Computed values

At the HSEsol level, rhombohedral C4GaNSi4 [#160] shows an energy of formation of -0.4 eV/atom.

According to r2SCAN+U+rVV10, tetragonal thallium iron bromide (Tl5FeBr8) [#82] has an energy of formation of -0.8 eV/atom.

At the HSE level, monoclinic Ge2S5 [#12] shows an energy of formation of 0.1 eV/atom.

According to r²SCAN, orthorhombic Au2ZnAl6 intermetallic [#71] has an energy of formation of -0.3 eV/atom.

At the MACE-MPA-0 (machine-learned potential) level, rhombohedral LaLuSbTe [#160] shows an energy of formation of -1.3 eV/atom.

At the r2SCAN+rVV10 level, Cr4SeS5 [Iba2] shows an energy of formation of -0.9 eV/atom.

According to r²SCAN, a random alloy of Ta0.5W0.5 [Im-3m] has an energy of formation of -0.1 eV/atom.

At the r²SCAN level, chalcopyrite-type BeP2Si shows an energy of formation of -0.4 eV/atom.

According to r²SCAN, rhombohedral hafnium carbide (Hf2C) [#166] has an energy of formation of -0.8 eV/atom.

At the PET-OMat-S (machine-learned potential) level, Mg3CdHg2Se2Te4 [P1] shows an energy of formation of -0.6 eV/atom.

At the HSE level, cubic I6Rb2Te [#225] shows an energy of formation of -0.8 eV/atom.

At the r²SCAN level, tetragonal tantalum platinum silicide (Ta4PtSi) [#124] shows an energy of formation of -0.5 eV/atom.